Simulation summary

Formula & Symmetry & Case & Functional & Remark & Surface energy σ [J/m2] & expt. \\
\hline
Sr$_2$Al$_3$Si (012) surface & Pmm2 & - & r²SCAN & - & 0.9 & - \\
La$_8$PdTa$_7$O$_{31}$F (100) surface & P1 & - & r²SCAN & - & 1.1 & - \\
MgFe$_2$O$_4$ (210) surface & Fd-3m & - & r²SCAN & - & 1.4 & - \\
Ra$_2$InSb$_2$F (100) surface & P4$_2$/mcm & - & r²SCAN+rVV10 & - & 0.5 & - \\
BaCrF5 & P212121 & (110) surface & r²SCAN+U & - & 0.5 & - \\
SmAlO$_3$ (02-21) surface & R-3c & - & r²SCAN & - & 1.7 & - \\
Zr$_2$CCl (0001) surface & R-3m & - & r²SCAN+rVV10 & - & 0.5 & - \\
Hf$_2$CN (100) surface & Fd-3m & - & r²SCAN & - & 1.8 & - \\
LaAlTeO6 & P-31c & (10-11) surface & r²SCAN & may be polar & 1.4 & - \\
V3Ru2 & P4/mmm & (110) surface, 6.3 Å film & MACE-MPA-0 (machine-learned potential) & - & 2.3 & - \\
Ta$_4$ZnGaC$_2$ (11-20) surface & P-6m2 & film 4.6 angstroms in thickness & optB88-vdW & doubtful: it includes the strain energy of another functional's geometry & 2.7 & - \\
Cs$_4$SnSe$_4$ (211) surface & P-43n & - & r²SCAN+rVV10 & perhaps lowered by a distortion & 0.4 & - \\
Rh2O3(II)-type Fe$_2$O$_3$ (101) surface & Pbcn & top layer O, then Fe & r²SCAN+U & - & 1.4 & Fe2O3 (haematite, R-3c): mean surface energy 1.357 J/m² (surface free energy in vacuo) \\
CdI2-type SiS$_2$ (0001) surface & - & top layer S, then Si & r²SCAN+rVV10 & - & 0.1 & - \\
rhombohedral double perovskite La$_2$NiMnO$_6$ (11-20) surface & - & top layer O, then O and O & r²SCAN+U & - & 1.4 & - \\
V$_5$Cr$_4$Ni (101) surface & P4/mmm & film 5.7 angstroms in thickness & LDA & doubtful: it includes the strain energy of another functional's geometry & 3.6 & - \\
TaPt$_5$ (010) surface & Cmmm & film 17.7 angstroms in thickness & MACE-MPA-0 (machine-learned potential) & - & 1.5 & - \\
Zr$_2$Co$_2$SnTe (010) surface & Pmc2$_1$ & - & r²SCAN+rVV10 & - & 1.5 & - \\
CoPtNiAl (11-20) surface & R3m & film 5.4 angstroms in thickness & r²SCAN & doubtful: it includes the strain energy of another functional's geometry & 1.6 & - \\
Ag$_2$S (221) surface & Pn-3m & - & r²SCAN & - & 0.2 & - \\
Y$_3$Pt (031) surface & Pnma & - & r²SCAN & - & 1.1 & - \\
MnO2 & Pbcn & (111) surface & r²SCAN+U & - & 1.5 & - \\
Mg2ScS3 & P-3m1 & (01-14) surface & r²SCAN+rVV10 & - & 0.7 & - \\
Mn$_2$Co$_3$Al (01-11) surface & P-3m1 & - & r²SCAN & - & 2.2 & - \\